Simulation summary

With r2SCAN+rVV10, we obtain for intermetallic Hf₂ZrTa₃Ti₆ in Cmmm, no. 65 a unit cell volume of 447.1 Å³, a number of formula units Z of 2 and a volume per atom of 18.63 Å³.
With SCAN+rVV10, we obtain for Al₃GaS₂Se₂ in Pm, no. 6 a volume of the conventional unit cell of 187.2 Å³ and a number of atoms in the cell of 8.
With r2SCAN, we obtain for pyrite P₂Pt a volume of the conventional unit cell of 187.4 Å³ and a number of atoms in the cell of 12.
Calculations on LaPrMo4Si4C2 in I4/mmm with r2SCAN yield a cell volume (Z = 2) of 391.1 Å³.
With SevenNet-l3i5 (machine-learned potential), we obtain for iridium silicide (Ir₂Si₃) in P3̄m1, no. 164 a conventional cell volume (Z = 1) of 75.72 Å³.
Calculations on aluminum vanadium oxide (AlVO₃) in Pm3̄m, no. 221 with PET-OMat-S (machine-learned potential) yield a unit cell volume (Z = 1) of 48.27 Å³.
With PET-MAD-S 1.6 (machine-learned potential), we obtain for barium copper boride (BaCu₃B₂) in P6/mmm, no. 191 a volume of the conventional unit cell (Z = 1) of 81.84 Å³.
Calculations on ordered Si₀.₅Sn₀.₅ in R3m, no. 160 with r2SCAN yield a unit cell volume (hexagonal axes, 30 atoms) of 815.1 Å³ and a volume per atom of 27.17 Å³.
Calculations on strontium indium oxide (Sr₃In₂O₆) in I4/mmm, no. 139 with HSE06 yield a unit cell volume (22 atoms) of 345.2 Å³.
Calculations on intermetallic NiCu₂ in Fm3̄m, no. 225 with PBE yield a unit cell volume (12 atoms) of 165.7 Å³.
Calculations on barium actinium iron oxide (Ba₃AcFe₄O₁₂) in Im3̄m, no. 229 with r2SCAN+U yield a cell volume (Z = 2) of 498.4 Å³ and a volume per atom of 12.46 Å³.
Calculations on tantalum aluminum carbide (TaAlC₂) in P4/mmm, no. 123 with SevenNet-0 (machine-learned potential) yield a unit cell volume of 42.82 Å³, a number of atoms in the cell of 4 and a volume per atom of 10.70 Å³.